DFT results

[r2SCAN] Sc2PtSi [P2_1/m]: C44 = 75.0 GPa, C55 = 47.0 GPa, C66 = 84.3 GPa, C15 = 18.5 GPa, C25 = -1.2 GPa, C35 = 3.3 GPa
[r2SCAN] Mn3B [Cmcm], (021) surface, ending in Mn over MnB: m_loc of the uppermost Mn sites = 3.80 μB
[r2SCAN] KMg3(CO3)4 [R32]: electronic DOS at the Fermi energy = 0.35 per eV per atom
[r2SCAN] Y3WO6(BO3) [P6_3]: bulk/shear modulus ratio = 1.93, longitudinal wave velocity = 5.93 km/s, v_t = 3.28 km/s, mean sound velocity v_m = 3.66 km/s, Debye temperature (Θ_D) = 478 K, glass limit of κ_lat = 1.3 W/(m K)
[r2SCAN] Fe5CoAl6 [P2/m]: modulus of rigidity = 75.8 GPa, E = 188 GPa, negative ratio of transverse to axial strain = 0.24, D_calc = 5.61 g/cm^3, bulk modulus = 116 GPa, elastic anisotropy index Aᵁ = 2.8
[r2SCAN] Cu3InO6 [Cmmm]: dE_g/dP = -2.4 meV/GPa, theoretical hydrostatic deformation potential of the gap (dE_g/dlnV) = 0.46 eV, theoretical derivative of the smallest direct gap with respect to ln V = 0.46 eV, fractional change in magnetic moment per fractional change in volume = 0.02, bulk modulus = 188 GPa
[PBEsol + SOC] Cu3Ti-type Cu3Sn: ħω_p = 7.3 eV, Fermi-surface rms of the electron group velocity = 1.05 ×10⁶ m/s, spin-summed Fermi-level DOS = 0.26 per eV per atom, electron–phonon coupling constant λ = 0.27, transport EPC parameter = 0.28, energy below which phonons contribute 50% of the transport coupling constant λ_tr = 13 meV
[r2SCAN] MgPdZn [Cmcm]: free-carrier plasma energy without interband screening = 6.39 eV, lowest principal unscreened plasma frequency = 5.44 eV, lowest-energy plasmon = 9.83 eV, plasmonic figure of merit −ε′/ε″ at 633 nm = 1.4, solar absorptance α_s (opaque) = 26 %, daylight transmittance of a 10 nm film = 37 %
[r2SCAN] Mg6Pt5Zn [P2/m]: free-carrier plasma energy without interband screening = 5.80 eV, lowest principal unscreened plasma frequency = 4.32 eV, lowest-energy plasmon = 15.26 eV, plasmonic figure of merit −ε′/ε″ at 633 nm = 0.65, solar absorptance α_s (opaque) = 28 %, daylight transmittance of a 10 nm film = 26 %
[r2SCAN+U] RbNpSbO6 [Imma]: nearest-neighbour Sb–O distance = 1.96 Å, nearest-neighbour Np–O distance = 2.04 Å, nearest-neighbour Rb–O distance = 3.03 Å
[HSE06 + SOC] CdZr4(PO4)6 [R-3], hole-type charge carriers: thermopower at 300 K for a doping level of 1e+18 cm⁻³ = 624 μV K⁻¹, thermopower at 300 K for a doping level of 1e+19 cm⁻³ = 426 μV K⁻¹, thermopower at 300 K for a doping level of 1e+20 cm⁻³ = 229 μV K⁻¹, thermopower at 300 K for a doping level of 1e+21 cm⁻³ = 51 μV K⁻¹
[r2SCAN+rVV10] (110)-oriented Ba7Al4Sb9 surface [Pmmn], half a plane of Sb termination above Ba: surface energy σ = 0.7 J/m^2
[r2SCAN] Na2Li2PdO4 [C2/m]: m_e* = 1.20 m₀
[PBEsol] Mg3Pb4S3Se4 [R3m], +2.25% [11-20]/[0001] shear strain: theoretical E_g = 0.2 eV
[r2SCAN+rVV10 with HSE06 band edges] Sr3V2O8(0001) [R-3m]/RuAl2(001) [Fddd] junction: VBM of Sr3V2O8 relative to RuAl2 = -4.53 eV, CBM of Sr3V2O8 relative to RuAl2 = 0.11 eV
[r2SCAN with HSE06 band edges] BaMgO2 [P4/nmm], F on the O site, growth environment most conducive to this defect, lattice site 2c (0.25, 0.25, 0.66) (remark: further charges may be stable): E_f(q = +1, E_F = E_VBM) = -3.04 eV, E_f(q = 0, E_F = E_VBM) = 1.13 eV
[r2SCAN] ZrFe4Ir [F-43m]: ΔE_f = -0.2 eV/atom
[r2SCAN] Ca3MoN3 [Cmcm]: Ca root mean square displacement (1D RMSD) at 298 K = 0.081 Å, Mo root mean square displacement (1D RMSD) at 298 K = 0.065 Å, N root mean square displacement (1D RMSD) at 298 K = 0.086 Å
[LDA] SrTiSb [I4/mmm]: density of states within about 0.2 eV of the Fermi energy = 1.169 states/eV per atom
[r2SCAN + SOC] Na3AlP2 [Ibam], conduction-band electrons: peak thermoelectric power factor per relaxation time at 300 K for a thermopower magnitude of 100 μV/K or more = 7.9 ×10¹⁰ W/(m K² s)
[r2SCAN] CaZnP [C2/m]: C44 = 22.2 GPa, C55 = 42.5 GPa, C66 = 40.2 GPa, C15 = -3.7 GPa, C25 = -8.3 GPa, C35 = 6.0 GPa
[r2SCAN] TmBi2O4I [P4/mmm]: m*_DOS (electrons) = 0.25 m₀, effective density of states in the conduction band at 300 K = 3.1e+18 per cm³, splitting between the lowest and second-lowest conduction bands = 1.74 eV, effective mass of holes = 0.72 m₀, m*_DOS,h = 3.3 m₀, N_v at 300 K = 1.5e+20 per cm³
[r2SCAN] HfFe4B [P6/mmm]: ω_p = 3.69 eV, square root of the mean-square Fermi velocity = 3.58 ×10⁵ m/s, ρλ = 14.5 ×10⁻¹⁶ Ω m², ħω_p,min = 3.40 eV, maximum plasma frequency = 4.20 eV, resistivity × MFP along the best axis = 14.2 ×10⁻¹⁶ Ω m²
[r2SCAN+U] K4Cu3O2(BO3) [Pmmn]: magnetization M = 0.0 μB/atom
[r2SCAN] YGaAl2 [Cmcm]: bulk resistivity times mean free path along the axis where the product is largest = 16.8 ×10⁻¹⁶ Ω m²
[r2SCAN] orthorhombic barium vanadium sulfide [Cmc2_1]: energy above the convex hull = 15 meV/atom, cohesive energy E_c = 4.77 eV/atom, D_calc = 4.05 g/cm^3; vs lab value: BaVS3 (hexagonal, P63/mmc): density 4.28 g/cm³ (X-ray diffraction)
[r2SCAN+U] Ga2CrMoO6 [C2/c]: 4d orbital population per Mo atom (occupied states) = 4.0, band center ε_4d − E_VBM of occupied Mo states = -2.54 eV, 2p orbital population per O atom (occupied states) = 5.0, band center ε_2p − E_VBM of occupied O states = -4.01 eV
[r2SCAN] scheelite lithium lutetium fluoride: shear modulus of a randomly oriented polycrystal = 37.3 GPa, E_iso = 99.2 GPa, aggregate Poisson's ratio = 0.328, stiffness matrix element C11 = 142 GPa, stiffness matrix element C12 = 62.5 GPa, stiffness matrix element C13 = 70.7 GPa
[r2SCAN] TiRh4Zn2In [P4/mmm]: 3d orbital population per Ti atom (occupied states) = 2.7, occupied Ti 3d band centre relative to E_F = -2.70 eV, 4d orbital population per Rh atom (occupied states) = 8.5, occupied Rh 4d band centre relative to E_F = -2.52 eV, 3d orbital population per Zn atom (occupied states) = 10, occupied Zn 3d band centre relative to E_F = -7.07 eV
[HSE06] RbF2 [I4/mmm]: size of the largest magnetic moment inside any fluorine atomic sphere = 0.48 μB
[r2SCAN+U+rVV10] SrMnBr4 [Cccm]: energy above the convex hull = 71 meV/atom, D_calc = 3.69 g/cm^3
[r2SCAN] ScNi5Al7 [Imm2]: C11 = 281 GPa, C12 = 83.0 GPa, C13 = 63.5 GPa, C22 = 295 GPa, C23 = 63.4 GPa, C33 = 320 GPa